First-principles data

Formula & Symmetry & Method & Volume of the unit cell (4 atoms) [Å³] & Volume per atom [Å³] \\
\hline
NbAgGa2 & P4/mmm & SCAN & 63.73 & 15.93 \\